- C₈H₁₂N₄ (space group P-1, No. 2), at 0.5 GPa: PET-OMAD-S+D3(BJ) (machine-learned potential) lowest q = 0 optical phonon frequency ν_opt (minus sign if imaginary) 69.66 1/cm
- Ti-Nb-V-Bi compound TiNbVBi (space group I4/mmm, No. 139), -0.5% biaxial strain in the (100) plane: PET-OMAD-S (machine-learned potential) lowest q = 0 optical phonon frequency ν_opt (minus sign if imaginary) 59.63 1/cm
- Nb-Cu-Ga compound Nb₄CuGa (space group I422, No. 97): HISS lowest q = 0 optical phonon frequency ν_opt (minus sign if imaginary) 95.57 1/cm
- In7N3As3Sb (space group Imm2), -2.4% uniaxial strain along [001], other dimensions held: r²SCAN lowest q = 0 optical phonon frequency ν_opt (minus sign if imaginary) 25.83 1/cm
- scandium(III) selenide (space group Pnma, No. 62), +1.5% biaxial strain in the (001) plane: r²SCAN lowest q = 0 optical phonon frequency ν_opt (minus sign if imaginary) 56.82 1/cm
- iridium germanide IrGe (space group P2₁3, No. 198): MACE-MPA-0 (machine-learned potential) lowest q = 0 optical phonon frequency ν_opt (minus sign if imaginary) 64.36 1/cm
- silver scandium fluoride Ag₂ScF₅ (space group Immm, No. 71): r²SCAN lowest q = 0 optical phonon frequency ν_opt (minus sign if imaginary) 72.03 1/cm, direction-averaged optical dielectric constant 2.814, n∞ (orientational average) 1.677
- Mg-Lu-Y compound MgLu₃Y₂ (space group P4/mmm, No. 123): vdW-DF2 lowest q = 0 optical phonon frequency ν_opt (minus sign if imaginary) 43.76 1/cm
- vanadium nickel silicide VNi₂Si₃ (space group P-4m2, No. 115): SevenNet-l3i5 (machine-learned potential) lowest q = 0 optical phonon frequency ν_opt (minus sign if imaginary) 153.3 1/cm
- aluminum gallium boride Al₂GaB₆ (space group R-3m, No. 166): PBEsol lowest q = 0 optical phonon frequency ν_opt (minus sign if imaginary) 156.4 1/cm
- Si₄C₃Ge (space group Pmm2, No. 25), at 12 GPa: PBEsol lowest q = 0 optical phonon frequency ν_opt (minus sign if imaginary) 135.9 1/cm
- sodium lithium strontium phosphide Na₂Li₂SrP₂ (space group R-3m, No. 166): PBEsol lowest q = 0 optical phonon frequency ν_opt (minus sign if imaginary) 100.8 1/cm, average lattice thermal conductivity at 300 K 2.146 W/(m·K), κ_lat ⊥ c at 300 K 2.425 W/(m·K), c-axis phonon thermal conductivity κph at T = 300 K 1.588 W/(m·K), direction-averaged lattice contribution to the thermal conductivity at 300 K with every element isotopically pure 2.151 W/(m·K)